First-principles data

1. Cl6 K1 V2 (P-31m): DFT-PBEsol cell volume V 230.5 Å³, number of formula units Z 1